Simulation summary

At the PET-OMat-S (machine-learned potential) level, SnAu₃Sr₄ (space group #25) shows a lowest optical phonon at the zone centre (negative if imaginary) of 27.94 cm⁻¹.

According to r2SCAN, ZnPb₂SSe₂ (space group #164) has a lowest optical phonon at the zone centre (negative if imaginary) of -38.92 cm⁻¹.

According to r2SCAN, NiBa (space group #194) has a lowest optical phonon at the zone centre (negative if imaginary) of 40.48 cm⁻¹.

At the PET-OMAD-S (machine-learned potential) level, Al₃NP₂ (space group #186) shows a lowest optical phonon at the zone centre (negative if imaginary) of 58.38 cm⁻¹.

According to PET-MAD-S 1.6 (machine-learned potential), Ga4PAsSb2 (space group I-4) has a lowest optical phonon at the zone centre (negative if imaginary) of 72.70 cm⁻¹, a mean lattice thermal conductivity at 300 K of 20.80 W/(m K), a lattice thermal conductivity across the c axis at 300 K of 21.71 W/(m K), a lattice thermal conductivity along the c axis at 300 K of 18.97 W/(m K) and a mean lattice thermal conductivity at 300 K with a single isotope of each element of 21.30 W/(m K).

At the vdW-DF-cx level, Sc₂N (space group #164) shows a lowest optical phonon at the zone centre (negative if imaginary) of 211.7 cm⁻¹.

At the Tersoff (force field) level, GeSi₃ (space group #122) ([100] axis strained uniaxially by +1.5%) shows a lowest optical phonon at the zone centre (negative if imaginary) of 184.9 cm⁻¹.

According to BEEF-vdW, mercury peroxide (HgO₂) (space group #205) (at a pressure of 5 GPa) has a lowest optical phonon at the zone centre (negative if imaginary) of 37.58 cm⁻¹.